First-principles data

| formula | symmetry | method | result |
|---|---|---|---|
| Cr₂₂VReO₇₂ | Cm, monoclinic | r²SCAN+rVV10 | unit cell volume 2640 Å³; number of atoms in the cell 192 |
| TiMnCoGa | F4̄3m, cubic | MACE-MPA-0 (machine-learned potential) | unit cell volume (16 atoms) 203.9 Å³; volume per atom 12.74 Å³ |
| NaAgI2 | P4/nmm | DFT-r2SCAN | unit cell volume (8 atoms) 247.7 Å³ |
| cobalt triphosphide skutterudite | - | DFT-PBE | unit cell volume 461.1 Å³; number of formula units Z 8; volume per atom 14.41 Å³ |
| Zn₄SSe₃ | R3m, rhombohedral | DFT-PBEsol | unit cell volume (hexagonal axes) 517.0 Å³; number of atoms in the cell 24 |
| Tl₂NbOF₅ | I4mm, tetragonal | r²SCAN+rVV10 | unit cell volume (18 atoms) 318.1 Å³; volume per atom 17.67 Å³ |
| As₆F₆ | R3̄m, rhombohedral | r²SCAN+rVV10 | unit cell volume (hexagonal axes, 36 atoms) 722.9 Å³; volume per atom 20.08 Å³ |
| Ti₃S₂Te₄ | P3m1, trigonal | DFT (LDA) | unit cell volume (Z = 1) 203.5 Å³ |
| Li(NH₃)I | Cmc2₁, orthorhombic | vdW-DF-cx | unit cell volume 391.0 Å³; number of atoms in the cell 24 |
| LaPdGe | I41md | DFT-r2SCAN | unit cell volume (12 atoms) 277.9 Å³ |
| SrLaScZrO6 | Pc | DFT-r2SCAN | unit cell volume (20 atoms) 272.0 Å³ |
| SrAg₂Zn₂ | P4/nmm, tetragonal | DFT-r2SCAN | unit cell volume (Z = 2) 217.0 Å³; volume per atom 21.70 Å³ |
| BaAg2SiSTe3 | Cm | r²SCANh+SOC | unit cell volume 485.4 Å³; number of atoms in the cell 16 |
| Al₃ScN₄ | P4̄3m, cubic | AM05 | unit cell volume (8 atoms) 91.35 Å³ |
| KCu2I3 | Cmc21 | r²SCAN+rVV10 | unit cell volume 817.4 Å³; number of formula units Z 4 |
| Na₃BrCl₂ | P3̄m1, trigonal | DFT-r2SCAN | unit cell volume (Z = 1) 140.6 Å³; volume per atom 23.43 Å³ |
| Zr₂Pt₂Zn₁₅ | R3̄m, rhombohedral | DFT-r2SCAN | unit cell volume (hexagonal axes, 57 atoms) 844.2 Å³ |
| KNaTi₂O₅ | Cmme, orthorhombic | DFT-r2SCAN | unit cell volume 518.4 Å³; number of atoms in the cell 36 |
| Ba₇CaBi₁₆O₄₈ | P3̄1m, trigonal | DFT-r2SCAN | unit cell volume 1238 Å³; number of formula units Z 1 |
| MgBeSe₂ | P4/nmm, tetragonal | r²SCAN+rVV10 | unit cell volume (Z = 2) 177.7 Å³ |
| Ag₃Sb₁₁ | Cm, monoclinic | DFT-PBEsol | unit cell volume 899.6 Å³; number of atoms in the cell 28; volume per atom 32.13 Å³ |
| Pu₂SeF₄ | R3̄m, rhombohedral | DFT-r2SCAN | unit cell volume (hexagonal axes) 334.1 Å³; number of atoms in the cell 21 |
| MgCu4Zn2Ga | P4/mmm | DFT-r2SCAN | unit cell volume (Z = 1) 105.2 Å³ |
| CdZn₂Se₂Te | P3m1, trigonal | Stillinger-Weber (force field) | unit cell volume (Z = 1) 156.9 Å³ |
| sodium tetrafluoroscandate | I4₁/a, tetragonal | DFT-r2SCAN | unit cell volume 282.7 Å³; number of formula units Z 4 |
| L21 YPd₂Sn | - | DFT-r2SCAN | unit cell volume (16 atoms) 307.8 Å³; volume per atom 19.24 Å³ |
| ScCu5S | P4/mmm | SevenNet-l3i5 (machine-learned potential) | unit cell volume (7 atoms) 100.9 Å³ |
| KBe₂F₅ | C2/c, monoclinic | r²SCAN+rVV10 | unit cell volume 398.1 Å³; number of formula units Z 4 |
| Mn₃Zn₂Ge₅ | Cmcm, orthorhombic | DFT-r2SCAN | unit cell volume 2771 Å³; number of atoms in the cell 160 |
| Ni6SiSb | P4/mmm | DFT-HSE06 | unit cell volume (8 atoms) 91.35 Å³; volume per atom 11.42 Å³ |
| KBa₄Sb₃O | I4/mcm, tetragonal | DFT-r2SCAN | unit cell volume 1323 Å³; number of atoms in the cell 36 |
| GdCu | Pm3̄m, cubic | DFT-r2SCAN | unit cell volume 42.50 Å³; number of formula units Z 1 |